[HISS] ZrTaIr6 (#123), neutral Zr_Ir center (site 1 of 2), 32-site supercell: electronic DOS in a window of about ±0.4 eV centered on the Fermi energy = 0.285 states/eV per atom
[r²SCAN+rVV10] As4S3O (#1), (001)-plane biaxial strain: -3%: calculated minimum direct band gap = 1.119 eV
[DFT (r2SCAN)] GaAl4As2P3 (#119) (remark: without LO-TO splitting): maximum zone-center phonon frequency (no LO-TO splitting) = 463 cm-1
[hybrid DFT (HSE06)] Rb2SiP4O13 (#2): calculated lowest direct bandgap = 7.34 eV, calculated band gap in the presence of spin-orbit coupling = 7.32 eV
[r²SCAN+rVV10] C17H17ClIN3O (#9): density of states effective mass for electrons = 18 m_e, effective density of states in the conduction band at room temperature = 1.9e+21 per cm³, energy separation to the next conduction band = 0.00 eV, effective mass of a hole (m*h) = 38 m_e, density of states effective mass of holes = 14 m_e, effective valence band density of states (300 K) = 1.4e+21 per cm³
[r²SCAN+rVV10 with HSE06 band edges] cubic TiW (100) [bcc (100)]/cubic BP (100), coincidence cell 2 (remark: this method failed a lab check: a barrier's change between two metals on one substrate): electron Schottky barrier = 0.766 eV, hole Schottky barrier = 1.18 eV
[MACE-MPA-0+D3(BJ) (machine-learned potential)] AgZnGaTe3 (Cm): VRH shear modulus G = 15.02 GPa, isotropic Young's modulus in the Voigt–Reuss–Hill (VRH) scheme = 40.67 GPa, ν (Hill average) = 0.354, speed of sound (longitudinal, polycrystalline) = 3.377 km s⁻¹, transverse wave speed cT in a polycrystalline solid = 1.605 km s⁻¹, Debye temperature from elastic constants = 173.6 K
[r²SCAN with spin–orbit coupling] CrPdP (#189): mL(Pd) with spins along the c direction = 0.008 μB